1. Nb2PB [P63/mmc]: PET-OMat-S (machine-learned potential) cell volume V (8 atoms) 114.6 Å³
2. AgMg2Ga [R3m]: SOGGA unit cell volume (hexagonal axes, Z = 3) 219.9 Å³
3. MgSnF6 [P312]: r²SCAN unit cell volume (Z = 1) 99.62 Å³
4. Zr$_{2}$NiZnGe$_{2}$ [Immm, orthorhombic]: GGA-PBEsol cell volume V (12 atoms) 192.5 Å³
5. LaCo$_{2}$SiGe [I4mm, tetragonal]: SevenNet-l3i5 (machine-learned potential) unit cell volume (Z = 2) 166.7 Å³
6. BaNiBr$_{6}$ [R$\bar{3}$m, rhombohedral]: GGA-PBEsol cell volume (hexagonal axes, Z = 3) 658.7 Å³
7. V$_{2}$Se$_{9}$ [C2/c, monoclinic]: r2SCAN+rVV10 cell volume 1083 Å³, number of atoms in the cell 44, volume per atom 24.61 Å³
8. LiIrAl2 [Fm-3m]: GGA-PBEsol conventional cell volume 215.4 Å³, number of atoms in the cell 16, volume per atom 13.46 Å³
9. Cs$_{2}$CrO$_{4}$ [Pnma, orthorhombic]: vdW-DF-cx unit cell volume 584.9 Å³, number of formula units Z 4
10. Cs$_{4}$AsI [R$\bar{3}$m, rhombohedral]: PET-MAD-S 1.6 (machine-learned potential) cell volume (hexagonal axes) 1059 Å³, number of formula units Z 3
11. GeTa2O6 [P-1]: r²SCAN cell volume (18 atoms) 227.2 Å³
12. ZrTiO$_{4}$ [P2$_{1}$/m, monoclinic]: MACE-MPA-0 (machine-learned potential) unit cell volume 136.5 Å³, number of atoms in the cell 12
13. Sr$_{2}$CuGa$_{3}$ [P$\bar{6}$m2, hexagonal]: r²SCAN unit cell volume (Z = 1) 149.6 Å³, volume per atom 24.93 Å³
14. Si$_{4}$Se$_{7}$S [P3m1, trigonal]: rVV10 conventional cell volume 262.8 Å³, number of formula units Z 1
15. Ti2NiCu [Pmma]: GGA-PBE unit cell volume 111.5 Å³, number of atoms in the cell 8, volume per atom 13.94 Å³
16. LiAlSn [P63mc]: GGA-PBE unit cell volume (Z = 2) 130.2 Å³
17. T′-La2CuO4 [I4/mmm]: r²SCAN volume of the conventional unit cell 201.2 Å³, number of atoms in the cell 14, volume per atom 14.37 Å³
18. CdZn5S5Se [P3m1]: Stillinger-Weber (force field) cell volume 253.4 Å³, number of formula units Z 1, volume per atom 21.12 Å³
19. Sr$_{2}$Ag$_{5}$Sn$_{3}$ [Ibam, orthorhombic]: r²SCAN unit cell volume (Z = 4) 996.4 Å³, volume per atom 24.91 Å³
20. RbCs$_{3}$BrICl$_{2}$ [P4/mmm, tetragonal]: DFT-LDA unit-cell volume (8 atoms) 327.4 Å³, volume per atom 40.93 Å³
21. Sr$_{2}$MnFeO$_{6}$ [C2/m, monoclinic]: r²SCAN volume of the unit cell 472.8 Å³, number of atoms in the cell 40, volume per atom 11.82 Å³
22. Nb4ZrC3 [P63/mmc]: r²SCAN conventional cell volume 221.3 Å³, number of atoms in the cell 16
23. Ba$_{8}$RhCuAu$_{2}$ [P2/m, monoclinic]: r²SCAN unit cell volume 559.1 Å³, number of formula units Z 1
24. Na$_{5}$TaO$_{5}$ [C2/c, monoclinic]: r²SCAN unit cell volume 610.7 Å³, number of formula units Z 4
25. Li$_{3}$Mg$_{2}$Ni$_{2}$RuO$_{8}$ [Fmm2, orthorhombic]: r2SCAN+U unit cell volume (Z = 4) 579.8 Å³
26. Cr$_{2}$O$_{2}$(TeO$_{3}$) [P$\bar{1}$, triclinic]: r²SCAN unit cell volume 199.2 Å³, number of atoms in the cell 16
27. InGa3Se4 [P3m1]: PET-OMat-S+D3(BJ) (machine-learned potential) unit cell volume (8 atoms) 204.8 Å³
28. AgCuAl$_{2}$ [R3m, rhombohedral]: r²SCAN volume of the unit cell (hexagonal axes, 12 atoms) 179.0 Å³, volume per atom 14.92 Å³
29. Mn$_{2}$Co$_{2}$Ta$_{2}$O$_{9}$ [P$\bar{3}$c1, trigonal]: PBE+U conventional cell volume (30 atoms) 350.4 Å³, volume per atom 11.68 Å³
30. CaSn$_{2}$Se$_{3}$ [P$\bar{3}$m1, trigonal]: HSE unit-cell volume (Z = 1) 163.9 Å³
31. Ru2ZnAl3 [Cmmm]: DFT-LDA conventional cell volume 158.7 Å³, number of atoms in the cell 12
32. Mg$_{2}$ScSbO$_{6}$ [R3, rhombohedral]: r²SCAN unit-cell volume (hexagonal axes, 30 atoms) 331.5 Å³